First-principles data

Nb5SeS4 [P-6m2] by GGA-PBEsol -> volume of the unit cell 155.7 Å³, number of formula units Z 1
Mg5(BO3)3F [Pnma] by r²SCAN -> conventional cell volume 673.9 Å³, number of atoms in the cell 72
NaLiSbAsO6 [R3] by r²SCAN+rVV10 -> unit-cell volume (hexagonal axes, Z = 3) 340.5 Å³
rock-salt TiN by r²SCANh -> unit-cell volume 75.12 Å³, number of formula units Z 4
BaSi2 [P6/mmm] by GGA-PBEsol -> volume of the unit cell 72.43 Å³, number of formula units Z 1, volume per atom 24.14 Å³
RbBa7Sc4Nb4O24 [Cm] by r²SCAN -> unit cell volume 2246 Å³, number of atoms in the cell 160
Ga2TeF4 [Cmcm] by r²SCAN+rVV10 -> conventional cell volume (Z = 4) 523.9 Å³, volume per atom 18.71 Å³
MgCdHgMnO4 [Cm] by PET-OMat-S (machine-learned potential) (remark: not the ground state) -> conventional cell volume 244.3 Å³, number of atoms in the cell 16
PdAg4 [Immm] by PET-OMAD-S (machine-learned potential) -> unit cell volume 161.4 Å³, number of atoms in the cell 10
PaCu2As2 [C2/m] by r²SCAN+rVV10 -> volume of the unit cell 185.5 Å³, number of atoms in the cell 10
ZrCuSi [Pnma] by r²SCAN -> conventional cell volume (Z = 4) 185.2 Å³, volume per atom 15.43 Å³
Zr4CuN2 [Cmcm] by r²SCAN -> unit cell volume 428.4 Å³, number of formula units Z 4
PbSi3C3Sn [Pm] by DFT-LDA -> volume of the unit cell 236.6 Å³, number of atoms in the cell 16
GeSb2Se4 [I-4m2] by SevenNet-0 (machine-learned potential) -> volume of the unit cell 378.9 Å³, number of atoms in the cell 14, volume per atom 27.06 Å³
InGaAl2N4 [Aem2] by r²SCAN -> unit-cell volume 377.4 Å³, number of atoms in the cell 32
OsSb2 [Pnnm] by PBE+D3 -> unit cell volume (Z = 2) 128.2 Å³